DFT results

## NaCaAsO4 [Pnma], (100) surface, ending in Ca over 2 O
DFT (r2SCAN) results
surface relaxation Δz of the outer Ca atoms (relative to the slab center, outward positive): -0.33 Å

## Rh2HoGe2 [I4/mmm], (0 0 1) slab, outermost layer a half layer of Ho, subsurface Ge
DFT (r2SCAN) results
surface relaxation Δz of the outer Ho atoms (relative to the slab center, outward positive): -0.60 Å

## InBF4 [Pnma], (1 0 0) slab, outermost layer F (out of BF), subsurface B (out of BF) and 2 F
DFT (r2SCAN) results
surface relaxation Δz of the outer F atoms (relative to the slab center, outward positive): -0.49 Å

## η-AuSn4 [Ccce], (010) surface, ending in 2 Sn over Au
DFT (r2SCAN) results
surface relaxation Δz of the outer Sn atoms (relative to the slab center, outward positive): -0.11 Å